| Formula | Symmetry | Method | Remark | Maximum zone-center phonon frequency (no LO-TO splitting) [1/cm] |
|---|---|---|---|---|
| sodium cadmium orthophosphate | No. 62 | r2SCAN+rVV10 | without LO-TO splitting | 1114 |